When Ba2AuSn3 (Fmmm) is calculated with WC, the density of states within about 0.4 eV of the Fermi energy is 0.376 states/eV per atom.
When Ho3Tm2S6 (C2/m) is calculated with r²SCAN, the heat of formation is -2.36 eV/atom.
When Mg6SeS5 (C2/m) is calculated with r²SCAN, the K_0 is 77 GPa.
When ordered CuAlTe0.5Se1.5 (C2) is calculated with r2SCAN + spin-orbit coupling, the undoped thermopower S at 900 K with relaxation time inversely proportional to the DOS is -741 uV/K.
We ran r²SCAN on Cu6OF11 (P1) and found that its C45 is 2.5 GPa, its C46 is -16.6 GPa and its C56 is -1.2 GPa.
When Ca4SiAs (P4/mmm) is calculated with r²SCAN, the reflectance at 450 nm is 31 %, the reflectance at 550 nm is 30 %, the reflectance at 633 nm is 27 % and the reflectance at 650 nm is 27 %.
We ran r2SCAN with HSE06 band edges on a N substitutional on S (N_S) in CuMg2InS4 (I-42m) (growth conditions most conducive to defect formation) (remark: further charges may be stable) and found that its formation energy E_f of the defect with charge 0 for a Fermi level at the top of the valence band is 2.73 eV and its formation energy E_f of the defect with charge -1 for a Fermi level at the top of the valence band is 3.74 eV.
We ran r²SCAN on Pt7Zn (Fm-3m) and found that its N(E_F) with SOC is 1.06 per eV per atom and its cohesive energy with SOC is 4.89 eV/atom.
We ran r²SCAN on Y2ZrN (Immm) and found that its shear modulus G is 32 GPa and its Young's modulus of elasticity is 85 GPa.
When Y6SnP3S2 (C2/m) is calculated with r²SCAN, the N(E_F) is 0.26 per eV per atom.
We ran r²SCAN on V2CSe (P63/mmc) and found that its zz component of the Se electric-field-gradient tensor in its principal axis system is 5.32 ×10²¹ V/m² and its quadrupole asymmetry parameter for selenium is 0.00.
We ran DD-RSH-CAM on Sb on Te's site in rock-salt SrTe (Fm-3m) (remark: further charges may be stable) and found that its (3+/+) thermodynamic transition level above the valence band edge is 0.15 eV, its (3+/+) thermodynamic transition level below the conduction band edge is 2.76 eV, its (+/0) thermodynamic transition level above the valence band edge is 0.36 eV, its (+/0) thermodynamic transition level below the conduction band edge is 2.55 eV, its (0/-) thermodynamic transition level above the valence band edge is 1.02 eV and its (0/-) thermodynamic transition level below the conduction band edge is 1.89 eV.